Simulation summary

KHg2-type SrAl2 by SevenNet-0 (machine-learned potential) → cell volume 302.4 Å³, number of atoms in the cell 12
trigonal NbV2SiC4 in P3m1 by mBEEF → unit cell volume 93.99 Å³, number of formula units Z 1
orthorhombic SrGa4Se7 (strontium gallium selenide) in Pmn21 by DFT-HSE06 → volume of the conventional unit cell 662.6 Å³, number of formula units Z 2
Y2Pd2Pb in P4/mbm by DFT-PBEsol → cell volume V (10 atoms) 217.9 Å³
LaB6 in Pm-3m by DFT-PBEsol → cell volume V (Z = 1) 70.53 Å³
rock-salt ZrN in Fm-3m by AM05 → unit-cell volume (8 atoms) 94.19 Å³
orthorhombic ordered In0.4Al0.6As0.8Sb0.2 in Imm2 by DFT-r2SCAN → unit-cell volume (20 atoms) 525.6 Å³
rhombohedral Cs2TiW3O12 (cesium titanium tungsten oxide) in R3m by DFT-r2SCAN → unit cell volume (hexagonal axes, 54 atoms) 814.3 Å³
hexagonal ZrC (zirconium carbide) in P63/mmc by PET-OMat-S (machine-learned potential) → volume of the conventional unit cell 61.72 Å³, number of formula units Z 2
orthorhombic CrNi3As2 (chromium nickel arsenide) in Ibam by DFT-PBEsol → unit-cell volume (24 atoms) 298.0 Å³
KF in Fm-3m by DFT-r2SCAN → unit cell volume 150.2 Å³, number of atoms in the cell 8, volume per atom 18.77 Å³
monoclinic Hg2SSe in Cm by DFT-r2SCAN → unit cell volume 669.9 Å³, number of formula units Z 6, volume per atom 27.91 Å³